First-principles data

PtCo$_{3}$C (space group Pm-3m) by r2SCAN => calculated density 11.57 g/cm3, decomposition energy ΔE$_{d}$ (compound minus competing phases) 237 meV per atom, cohesive energy 5.35 eV atom⁻¹, Fermi-level density of states 0.51 per eV per atom
(010)-oriented AlCdCsAs$_{2}$ surface (space group Pnma) by r2SCAN+rVV10 => E$_{surf}$ 0.53 J m-2
ZnAg$_{5}$Ba$_{6}$ (space group Cmmm) by r2SCAN => principal EFG component V$_{zz}$ at the Zn site 0.88 ×10²¹ V/m², EFG asymmetry parameter η at the Zn site 0.09, magnitude of e²qQ/h at the Zn site 2.59 MHz, highest nuclear quadrupole resonance frequency of zinc 0.775 MHz
In$_{3}$Zr$_{5}$Se (space group P6$_{3}$/mcm) by r2SCAN => 4d-projected electron count per Zr site in the occupied bands 3.0, band center ε_4d − E$_{F}$ of occupied Zr states -1.73 eV, 5s-projected electron count per In site in the occupied bands 1.2, band center ε_5s − E$_{F}$ of occupied In states -5.80 eV, 5p-projected electron count per In site in the occupied bands 2.5, band center ε_5p − E$_{F}$ of occupied In states -1.90 eV
Sr2IrIn8 (space group P4/mmm) by r2SCAN => L* 89, CIE 1976 a* coordinate -2, b* 4, CIELAB chroma C* 5
Sm3Au3Sb4 (space group I-43d) by r2SCAN and r2SCAN+rVV10 => highest polar LO phonon frequency 163 cm^-1
AgB$_{4}$O$_{6}$F (space group C2) by r2SCAN => maximum clamped-film piezoelectric constant e$_{31}$,f 0.19 C/m2, maximum energy harvesting figure of merit 0.81 GPa
ordered RbLiSe$_{0.5}$Te$_{0.5}$ (space group P4mm) by PBEsol => Θ$_{D}$ (elastic) 198.2 K